Computed values

Formula  Space group  Method  Result
K2ZnGe2O6  C2221  r²SCAN  electron density-of-states effective mass 0.42 m0; N$_{c}$ at 300 K 6.9e+18 cm^-3; energy difference between the first and second conduction bands 1.36 eV; effective hole mass 4.4 m0; valence band DOS mass 4.1 m0; VB effective density of states at 300 K 2e+20 cm^-3
monoclinic Cl$_{2}$F$_{4}$OsTl$_{2}$  C2/m  r²SCAN  electron density-of-states effective mass 14 m0; N$_{c}$ at 300 K 1.3e+21 cm^-3; energy of the next same-spin conduction band above the lowest conduction band 0.00 eV; effective hole mass 48 m0; valence band DOS mass 13 m0; VB effective density of states at 300 K 1.2e+21 cm^-3
Li4TaNb3O12  R3  r²SCAN  electron density-of-states effective mass 9.7 m0; N$_{c}$ at 300 K 7.6e+20 cm^-3; energy difference between the first and second conduction bands 0.00 eV; effective hole mass 4.4 m0; valence band DOS mass 6.0 m0; VB effective density of states at 300 K 3.7e+20 cm^-3